{"formula": "tetragonal LuNOV", "sg": "#123", "case": "biaxially strained by +3% in the (001) plane", "xc": "PBEsol+DMFT", "largest persistent d-electron local moment in the paramagnet [μ_B]": 2.832, "instantaneous d-shell moment (maximum over sites) [μ_B]": 2.933}
{"formula": "monoclinic CdI4V", "sg": "#12", "xc": "PBEsol+DMFT", "largest persistent d-electron local moment in the paramagnet [μ_B]": 3.027, "instantaneous d-shell moment (maximum over sites) [μ_B]": 3.122}
{"formula": "tetragonal AlRuTi", "sg": "#107", "case": "[110]–[001] shear strain: +6.75%", "xc": "PBEsol+DMFT", "largest persistent d-electron local moment in the paramagnet [μ_B]": 0.299, "instantaneous d-shell moment (maximum over sites) [μ_B]": 1.614, "mass enhancement m*/m": 1.224}
{"formula": "tetragonal FeNb2", "sg": "#140", "xc": "PBEsol+DMFT", "largest persistent d-electron local moment in the paramagnet [μ_B]": 0.273, "instantaneous d-shell moment (maximum over sites) [μ_B]": 1.775, "mass enhancement m*/m": 1.264}
{"formula": "rhombohedral AsIn2Ni3", "sg": "#166", "case": "lattice fixed to that of Mg2Ni3As", "xc": "PBEsol+DMFT", "largest persistent d-electron local moment in the paramagnet [μ_B]": 0.046, "instantaneous d-shell moment (maximum over sites) [μ_B]": 0.949, "mass enhancement m*/m": 1.220}
{"formula": "bcc iron", "sg": "#229", "case": "uniaxially strained by -0.8% along [111]", "xc": "PBEsol+DMFT", "largest persistent d-electron local moment in the paramagnet [μ_B]": 1.629, "instantaneous d-shell moment (maximum over sites) [μ_B]": 2.269}
{"formula": "orthorhombic CrCu2Se4", "sg": "#42", "xc": "PBEsol+DMFT", "largest persistent d-electron local moment in the paramagnet [μ_B]": 0.118, "instantaneous d-shell moment (maximum over sites) [μ_B]": 1.931, "mass enhancement m*/m": 1.096}
{"formula": "Ti4IrCo", "sg": "P4/mmm", "case": "+2.4% shear strain between [100] and [001]", "xc": "PBEsol+DMFT", "largest persistent d-electron local moment in the paramagnet [μ_B]": 0.248, "instantaneous d-shell moment (maximum over sites) [μ_B]": 1.648, "mass enhancement m*/m": 1.266}